Calculated properties

Bi$_3$NbO$_7$ (C222$_1$) / a fit to the RPA's screening (on r²SCAN's bands) / inverse screening length 1.32 Å⁻¹